At the r²SCAN level, the PdPtTe3(0001) surface in R-3m (slab: large) shows a ΔE_ads(OCH3) at the r²SCAN level of 1.14 eV.

At the r2SCAN+U with independent particles and HSE06's gap, where absorption reaches 1 per μm level, LaMoO3 in Pnma (gap: HSE06, wavelength: 589, thickness: 500) (remark: 0.30 eV above the gap) shows a photon energy at which the absorption coefficient reaches 1 μm⁻¹ of 3.06 eV.

At the r²SCAN level, ZrCu6Zn6 in Immm shows an unscreened Drude plasma frequency ħω_p of 4.48 eV, a minimum unscreened plasma energy over polarizations of 4.22 eV, an energy of the lowest plasmon mode of 13.52 eV, a plasmonic figure of merit −ε′/ε″ at 633 nm of 0.88, a solar-weighted absorptance of an optically thick sample of 28 % and a visible light transmittance of a 10 nm film of 31 %.

According to r2SCAN+U, V2MoF8 in C2/m (at 300 K) has a median mean free path of heat-carrying phonons of 25 nm, a median group velocity vg of the heat carriers of 2.7 km/s and a τ_median of heat-conducting phonons of 8.8 ps.

According to r2SCANh, KLiSn2Te3 in P63/mmc has a calculated electronic band gap of 1.44 eV.

According to HSE06, an In atom occupying a Hf site in Al–Hf–O glass (25 at.% Al, 12.5 at.% Hf and 62.5 at.% O) (remark: this method failed its lab check; a learned potential made the glass) has a standard deviation of the (0/-1) charge transition level above the VBM across sites of 0.34 eV and a standard deviation of the (-1/-2) charge transition level above the VBM across sites of 0.45 eV.

According to r²SCAN, the 155Gd Mössbauer spectrum of cubic Laves phase GdRh2 has an isomer shift δ at the Gd site referred to a source embedded in SmPd3 of 0.23 mm/s and a Gd quadrupole coupling constant of 0.00 mm/s.

At the PET-OMAD-S (machine-learned potential) level, Sc3BiTe2 in I4/mmm shows a C44 of 22.02 GPa, a νH of 0.280, a longitudinal acoustic velocity (polycrystalline average) of 4.238 km/s, a transverse elastic wave velocity in the polycrystal of 2.343 km/s and a ΘD (elastic) of 266.2 K.